DFT results

S8TaZr3 (space group R-3m); r2SCAN+D3(BJ); cell volume (hexagonal axes) 795.9 Å³; number of formula units Z 3
As3CuMg4 (space group P-6m2); SevenNet-0 (machine-learned potential); cell volume V (8 atoms) 169.3 Å³
CdMg2Se2Te (space group Cmc2_1); r2SCAN+rVV10; volume of the unit cell (24 atoms) 692.6 Å³
CaC2-type strontium acetylide; LDA; volume of the unit cell (6 atoms) 107.2 Å³; volume per atom 17.86 Å³
AgAsCl6CsRb (space group F-43m); r²SCAN; unit cell volume (Z = 4) 1115 Å³
CuFeGeNi (space group Pmmm); r²SCAN; volume of the conventional unit cell (4 atoms) 47.52 Å³
CdN2Si (space group I-42d); HSE; unit cell volume (16 atoms) 187.4 Å³
CuPd2Sc (space group P4/mmm); r²SCAN; volume of the conventional unit cell 60.10 Å³; number of atoms in the cell 4